{"compound": "SrMgZn2In2", "space_group": "P-3m1, trigonal", "method": "MS1", "cell volume V (6 atoms) [Å³]": 142.3}
{"compound": "CoNiGeSi", "space_group": "P21, monoclinic", "method": "PET-OMat-S (machine-learned potential)", "cell volume V [Å³]": 95.40, "number of formula units Z": 2}
{"compound": "B-type Sm2O3", "method": "r2SCANh", "cell volume V [Å³]": 446.7, "number of formula units Z": 6, "volume per atom [Å³]": 14.89}
{"compound": "IrTaTe4", "space_group": "C2/m, monoclinic", "method": "r2SCAN+rVV10", "cell volume V (24 atoms) [Å³]": 647.3}